We ran DFT-PBEsol on In3AlSb3As (Pm) and found that its unit cell volume (8 atoms) is 252.8 Å³.
When Hg3Cs2I8 (Cm) is calculated with AM05 (remark: it relaxed far from the starting structure), the unit cell volume (Z = 2) is 1377 Å³.
We ran DFT-r2SCAN on VTiSi4 (F222) and found that its unit cell volume (Z = 4) is 317.2 Å³ and its volume per atom is 13.22 Å³.
We ran DFT-r2SCAN on Ga3Cu3Te4Se2 (C2) and found that its unit cell volume is 1221 Å³ and its number of atoms in the cell is 48.